Computed values

Al₁₆Ir₉La₂ (space group #71) by DFT-r2SCAN -> nearest neighbours (Ir–Al) 2.45 Å, nearest neighbours (La–Al) 3.23 Å
fluorite-type SrCl₂ (space group #225) by HSE06+BSE -> binding energy of the lowest direct exciton 0.775 eV, refractive index at 589 nm with excitons 1.862 [measured: refractive index = 1.65 (at 589 nm)]
PuCuKTeS₂ (space group #11) by r²SCAN+rVV10 -> nearest neighbours (Cu–S) 2.35 Å, nearest neighbours (Cu–Te) 2.62 Å, nearest neighbours (Pu–S) 2.70 Å, nearest neighbours (K–S) 3.19 Å
monoclinic ScOF, (001) slab, O termination above F by DFT-r2SCAN -> filled surface states above valence top 0.43 eV, tensile surface stress averaged over directions 1.4 N/m